{"compound": "N12Re4W3Zr", "space_group": "C2/m, #12", "system": "rich: N", "method": "DFT (PBEsol)", "surface energy γ of the lowest-energy face in its most stable termination at the nitrogen-rich limit [J m-2]": 1.18, "work function of the most stable termination of the lowest-energy surface in the N-rich limit [eV]": 7.44}